Within derived from AMSET without the carriers' screening of phonons (r2SCAN's bands fitted to HSE06's, with spin-orbit coupling), and from the phonons' Boltzmann equation (r2SCAN+rVV10), Ga2TeSe2 (space group I4_1md) is found to have an n-type zT_max at 600 K with κ_lat extrapolated from 300 K of 0.563.